LaB₃O₆ in C2/c, monoclinic, lanthanum-site magnesium
functional: r2SCAN with HSE06 band edges
remark: further charges may be stable
no. of unpaired electrons for defect charge 0: 1
no. of unpaired electrons for defect charge -1: 0.00

zinc-blende AlP in F-43m, cubic, aluminum-site titanium
functional: r2SCAN with HSE06 band edges
no. of unpaired electrons for defect charge +1: 0.00
no. of unpaired electrons for defect charge 0: 1
no. of unpaired electrons for defect charge -1: 2

Sr₃Ga₂O₆ in I4/mmm, tetragonal, oxygen vacancy, site 8g at 0 0.5 0.08
functional: r2SCAN with HSE06 band edges
no. of unpaired electrons for defect charge +2: 0.00
no. of unpaired electrons for defect charge +1: 1
no. of unpaired electrons for defect charge 0: 0.00

Rb2AgNbS4 in Fddd, Ag vacancy
functional: r2SCAN+rVV10 with HSE06 band edges
no. of unpaired electrons for defect charge +1: 0.00
no. of unpaired electrons for defect charge 0: 1
no. of unpaired electrons for defect charge -1: 0.00

Y₂(CO₃)₃ in I2₁3, cubic, native yttrium interstitial
functional: r2SCAN with HSE06 band edges
remark: further charges may be stable
no. of unpaired electrons for defect charge +3: 0.00
no. of unpaired electrons for defect charge +1: 0.00
no. of unpaired electrons for defect charge 0: 1
no. of unpaired electrons for defect charge -1: 0.00
no. of unpaired electrons for defect charge -3: 0.00

BaBi₂B₄O₁₀ in P2₁/c, monoclinic, barium-site lanthanum
functional: r2SCAN with HSE06 band edges
remark: further charges may be stable
no. of unpaired electrons for defect charge +1: 0.00
no. of unpaired electrons for defect charge 0: 1

Ag₃BiCd₂O₆ in C2/m, monoclinic, bismuth vacancy
functional: r2SCAN with HSE06 band edges
no. of unpaired electrons for defect charge +1: 0.00
no. of unpaired electrons for defect charge 0: 1

BaCu₂O₂ in I4₁/amd, tetragonal, copper-site iron
functional: r2SCAN with HSE06 band edges
no. of unpaired electrons for defect charge +2: 5
no. of unpaired electrons for defect charge +1: 4
no. of unpaired electrons for defect charge 0: 3